Calculated properties

At the r2SCAN+rVV10 level, orthorhombic InSmBa2Se5 [Cmc2_1] shows a bulk-to-shear modulus ratio of 1.78, a longitudinal speed of sound of 3.50 km/s, a transverse acoustic velocity of 1.98 km/s, an average speed of sound of 2.20 km/s, a Debye temperature θ_D of 211 K and a theoretical minimum κ_L of 0.43 W m⁻¹ K⁻¹. At the r2SCAN+rVV10 level, hexagonal K2S2 [P6_3/mmc] shows a conduction-band effective mass of 0.74 m₀. At the DFT-PBEsol level, trigonal ordered Mg0.25Hg0.375Zn0.375Te [P3m1] shows a C44 of 11.74 GPa, an isotropic Poisson ratio (VRH) of 0.343, a polycrystalline longitudinal elastic wave velocity v_l of 3.189 km/s, a polycrystalline shear wave velocity of 1.561 km/s and a θ_D from elastic constants of 164.9 K. According to DFT-r2SCAN, orthorhombic GaCu5Pd2 [Pbam] has a K_0 of 166 GPa. According to DFT-r2SCAN, orthorhombic CuHf2B2 [Cmmm] has a real part of the dielectric constant at a wavelength of 633 nm of 1.8 and an imaginary part of the relative permittivity at 633 nm of 11. At the DFT-r2SCAN level, tetragonal AuCaBa2 [P4/mmm] shows a room-temperature resistivity of 34.9 uOhm cm. At the r2SCAN+rVV10 level, Pm-3m TiRu(110) on P21/c SrBiO3(10-1) shows a shortest interfacial contact distance of 1.95 Å and a dipole-induced potential shift at the interface of 1.16 eV. As measured, Bi2Te3 (R-3m) has a density of 7.7 g/cm³ (300 K). At the r2SCAN+U+rVV10 level, rhombohedral Bi2Te3 [R-3m] shows a density of 7.59 g/cm3 and an energy above the convex hull of competing phases of -64 meV atom⁻¹. At the DFT-r2SCAN level, hexagonal Ga3Ag6Ca2 [P-62m] shows a Ca 3d PDOS at E_F (states/eV/Ca atom) of 0.42, an Ag 4d PDOS at E_F (states/eV/Ag atom) of 0.058, a Ga 4s PDOS at E_F (states/eV/Ga atom) of 0.059 and a Ga 4p PDOS at E_F (states/eV/Ga atom) of 0.69. According to r2SCAN+rVV10 shifted to the HSE06 gap, triclinic In2MgSe4 [P-1] has a long-wavelength refractive index of 2.52, a high-frequency dielectric constant ε_∞ of 6.36, a refractive index at a wavelength of 589 nm of 2.83, a long-wavelength refractive-index anisotropy of 0.087, a Δn(589 nm) of 0.177 and an E_onset (direct absorption, α = 1/μm) of 2.06 eV. At the r2SCAN+rVV10 level, triclinic C12H30N8O6Pt [P-1] shows a d_NN(O–H) of 0.97 Å, a d_NN(N–H) of 1.02 Å, a d_NN(C–H) of 1.08 Å, a d_NN(C–O) of 1.26 Å, a d_NN(C–N) of 1.31 Å and a d_NN(Pt–N) of 2.00 Å. According to r2SCAN with hybrid band edges, the 4H-SiC–Ti0.6Ga0.4O1.31N0.33 interface (remark: a learned potential made the glass) has a barrier height for holes going from 4H-SiC to Ti0.6Ga0.4O1.31N0.33 of 1.227 eV. According to r2SCAN+U, rhombohedral Mn9Mg4O13 [R3m] has an effective hole mass parallel to the ab plane of 2.7 m₀. At the DFT-r2SCAN level, orthorhombic Cu2SrGeSe4 [Ama2] shows an E(VB) − E(VB−1) of 0.24 eV. According to r2SCAN+rVV10 with HSE06 band edges, Mg_{Sc} in cubic Sc2GeSe4 [Fd-3m] has an acceptor ionization energy (-/0) of 0.01 eV and a (-/0) thermodynamic transition level below the conduction band edge of 1.23 eV. At the DFT-r2SCAN level, AgMgAsO4 [I-4] shows an electron effective mass in the ab plane of 0.44 m₀ and an effective electron mass in the c direction of 0.43 m₀. At the DFT-r2SCAN level, rhombohedral Ga4RuNi2La [R-3m] shows a reflectivity at 450 nm of 49 %, a reflectivity at 550 nm of 48 %, a reflectivity at 633 nm of 51 % and a reflectivity at 650 nm of 51 %. According to DFT-HSE06, cubic NiHoSb [F-43m] (on the r2SCAN structure) (remark: 4f levels left out) has a computed direct gap E_g^dir of 1.54 eV. At the DFT-r2SCAN level, AgAu4Ga [Imma] shows a CIELAB lightness of 90, an a* (CIELAB colour) of -1, a CIELAB b* (+ yellow, − blue) of 16 and a CIE 1976 a,b chroma of 16. According to r2SCAN+U+rVV10, LiTl2TiCl6 [C2/m] has a heat of formation of -1.67 eV atom⁻¹. According to r2SCAN+rVV10 with HSE06 band edges, a film of YB12(110) [Fm-3m] on BeSe(110) [F-43m] (remark: this method failed a lab check: a barrier's change between two metals on one substrate) has an n-type barrier height of 1.44 eV and a p-type barrier height of 1.89 eV. At the DFT-r2SCAN level, tetragonal Au5Sc4Ca [P4/mmm] shows a K_0 of 99 GPa. According to DFT-HSE06, rhombohedral Al5GaInN7 [R3m] has a density of 4.417 g/cm3, a nearest-neighbor distance averaged over all atoms of 1.902 Å, a length of lattice vector a of 3.157 Å, a lattice parameter c of 54.53 Å and a mean bond length between the N site and its 4 nearest neighbours of 1.941 Å. At the DFT-r2SCAN level, monoclinic In2Li2GeS6 [Cc] (remark: signs depend on the cell's orientation) shows a piezoelectric matrix element e11 (stress-charge form) of 0.16 C/m2, a piezoelectric matrix element e12 (stress-charge form) of -0.04 C/m2, a piezoelectric matrix element e13 (stress-charge form) of -0.03 C/m2, a piezoelectric matrix element e15 (stress-charge form) of 0.07 C/m2, a piezoelectric matrix element e24 (stress-charge form) of 0.15 C/m2 and a piezoelectric matrix element e26 (stress-charge form) of -0.15 C/m2.